Simulation summary

r2SCAN meta-GGA predicts that KHf4Os3Au2 (P4/mmm) has a volume of the conventional unit cell (10 atoms) of 193.3 Å³.
WC predicts that Mg2Zn4Se4TeS (Cm) has a volume of the conventional unit cell of 573.9 Å³, a number of atoms in the cell of 24 and a volume per atom of 23.91 Å³.
r2SCAN meta-GGA gives Zr3Pt4As4 (I-42m) a volume of the conventional unit cell (Z = 2) of 458.1 Å³.
r2SCAN meta-GGA predicts that Co23B6 (Fm-3m) has a volume of the conventional unit cell of 1116 Å³, a number of formula units Z of 4 and a volume per atom of 9.620 Å³.
EAM (force field) predicts that TaCo2 (C2/m) has a volume of the conventional unit cell (12 atoms) of 154.0 Å³.
PBE+U predicts that chromium orthovanadate (CrVO4) (P-42_1m) has a volume of the conventional unit cell of 121.0 Å³, a number of formula units Z of 2 and a volume per atom of 10.08 Å³.
r2SCAN meta-GGA gives V4GaC2 (Cmcm) a volume of the conventional unit cell (Z = 4) of 313.3 Å³ and a volume per atom of 11.19 Å³.
EAM (force field) predicts that TaW3 (Cmmm) has a volume of the conventional unit cell (Z = 2) of 130.3 Å³.